Compound; Space group; System; Method; Remark; Result
MgAs4; P41212; interstitial H; r2SCAN with HSE06 band edges; -; "zero-phonon line for hole capture in charge state -1 0.81 eV; Franck-Condon shift dFC for capture of a hole by a center of charge -1 0.33 eV; mean phonon energy Eph for capture of a hole by the -1 charge state 48 meV; HR factor S, lower limit (h⁺ capture, charge state -1) 6.8; classical hole capture barrier (q = -1) 0.18 eV; emission peak energy for radiative hole capture in charge state -1 0.48 eV"
YCu2AlGe (yttrium copper aluminum germanide); I4mm; -; r2SCAN; -; "modulus of elasticity in shear 51.3 GPa; modulus of elasticity in tension 132 GPa; negative ratio of transverse to axial strain 0.29; mass per unit volume 6.21 g cm⁻³; bulk modulus under hydrostatic loading 105 GPa; universal elastic anisotropy (AU) 0.19"
MgZn2F6; P42/mnm; electrons; r2SCAN with spin–orbit coupling; -; "900 K Seebeck coefficient when doped to 1e+18 carriers per cubic centimeter -546 uV/K; 900 K Seebeck coefficient when doped to 1e+19 carriers per cubic centimeter -350 uV/K; 900 K Seebeck coefficient when doped to 1e+20 carriers per cubic centimeter -166 uV/K"
HfGaAl; P4/nmm; -; r2SCAN-L; -; density of electronic states g(E) within roughly 0.2 eV on either side of the Fermi level 0.388 states/eV per atom
CdZn4Te5; P3m1; +2% biaxial strain in the (0001) plane, other dimensions held; PBEsol; -; frequency of the lowest Γ-point optical mode (negative values denote imaginary frequencies) 15.50 cm⁻¹
InGaN2; I-42d; -; r2SCAN with spin–orbit coupling; The undoped crystal's own electrons and holes change the coefficient by 10 μV/K or more up to 10¹⁹ per cm³ at 900 K, and the second set's often at heavier doping and lower temperature too. Those values hang on the gap, and on giving electrons and holes the same relaxation time. r2SCAN usually makes a gap too narrow. HSE06 gives these bands a gap of 1.50 eV; "undoped a-axis Seebeck coefficient at 600 K -494 uV/K; undoped a-axis Seebeck coefficient at 900 K -309 uV/K; undoped thermopower at 600 K with ∇T along c -488 uV/K; undoped thermopower at 900 K with ∇T along c -303 uV/K"
B2Co5Fe2Si; P4/mbm; -; r2SCAN; -; "magnetisation μ0M 1.31 T; degree of spin polarisation at the Fermi energy 22 %"
Sc3CoRu2Sn3 intermetallic; P-62m; -; r2SCAN; -; "small-sphere absorption in water over the 400–700 nm range 11 μm²/μm³; small-sphere absorption in water over the 700–1350 nm range 5.5 μm²/μm³"